Computed values

Compound & Space group & Theory & Remark & Result \\
\hline
SrBeSiO4 & I-4 & r²SCAN+rVV10 & - & net moment 0.00 μB per formula unit \\
PbV2O7 & P-31c & r2SCAN meta-GGA & - & total spin moment per formula unit 0.00 μB \\
Ba2InRuO6 & Fm-3m & r2SCAN meta-GGA & - & net magnetic moment 0.00 μB/formula unit \\
Cs2LiTaTe4 & Fddd & r²SCAN+rVV10 & - & magnetic moment per formula unit 0.00 μB \\
ZnAl2Se4 & Fd-3m & HSE06 hybrid DFT & - & total spin moment 0.00 μB/formula unit \\
Ca2Mn2N & P4/mmm & HSE06 hybrid DFT & - & total magnetic moment 0.00 μB/formula unit \\
Cr3GaN & P-4m2 & r2SCAN meta-GGA & - & net magnetic moment per formula unit 0.00 μB \\
Mn2TiMoO7 & Cm & mBJ & another spin order may be lower & net magnetic moment 10.00 μB per formula unit \\
CsRbNiBr5 & Imm2 & HSE06 hybrid DFT & another spin order may be lower & total magnetic moment per formula unit 1.00 μB \\
CrMoO4 & Cmmm & r2SCAN meta-GGA & - & total magnetic moment 0.00 μB per formula unit \\
Rb6AgCl8 & R-3 & r²SCAN+rVV10 & - & total spin moment 1.00 μB/formula unit \\
cubic perovskite strontium manganese trioxide & - & r²SCAN+U & - & total magnetic moment 0.00 μB per formula unit \\
Fe2Rh3Pt2Ni & Pmm2 & DFT-LDA & another spin order may be lower & magnetic moment 6.35 μB/formula unit \\
Nb2TiO6 & P-3m1 & DFT-LDA & another spin order may be lower & net moment 1.85 μB/formula unit \\
Pu2Ni3Al & R-3m & r2SCAN meta-GGA & - & total magnetic moment per formula unit 0.00 μB \\
CoNbO3 & R-3 & DFT-LDA & not the ground state & total magnetic moment per formula unit 2.00 μB \\
Sc3SeS2 & P-3m1 & r2SCAN meta-GGA & - & magnetic moment 0.00 μB/formula unit \\
Li6YScO6 & R3 & r2SCAN meta-GGA & - & total magnetic moment 0.00 μB per formula unit \\
Li2GeAs2 & Fdd2 & r²SCAN+rVV10 & - & total magnetic moment 0.00 μB/formula unit \\
GdTl4SbTe2 & I4/mcm & r2SCAN meta-GGA & - & total spin moment per formula unit 0.00 μB \\
Ca2CuFeO3Se & P4/nmm & r2SCAN meta-GGA & - & net moment per formula unit 0.00 μB \\
Zr2RuPtSb2 & I-42d & r2SCAN meta-GGA & - & total spin moment 0.00 μB/formula unit \\
V5Al8 & Cm & r2SCAN meta-GGA & - & total spin moment 0.66 μB/formula unit \\
W2OsBe3 & P6_3/mmc & DFT (PBE) & - & total spin moment 0.00 μB per formula unit \\
Tl2CdO2 & P6_3mc & r2SCAN meta-GGA & - & magnetic moment per formula unit 0.00 μB \\
YRu4P12 & Im-3 & r2SCAN meta-GGA & - & net moment 0.00 μB/formula unit \\
HfSnN2 & R3m & r2SCAN meta-GGA & - & net magnetic moment per formula unit 0.00 μB \\
Co3Pt2Pd5 & P4/mmm & DFT (PBEsol) & another spin order may be lower & total magnetic moment per formula unit 7.94 μB \\
Mn4AlF15 & C2/c & r²SCAN+U & - & magnetic moment 16.0 μB per formula unit \\
MnGeCl4 & Fdd2 & r²SCAN+U & - & magnetic moment per formula unit 0.00 μB \\
DyCoO3 (dysprosium cobaltate) & R-3c & r2SCAN meta-GGA & 4f moments left out & net magnetic moment 0.00 μB per formula unit \\
KZr4Ge4Sb2Te2 & I4/mmm & r²SCAN+rVV10 & - & magnetic moment per formula unit 0.00 μB \\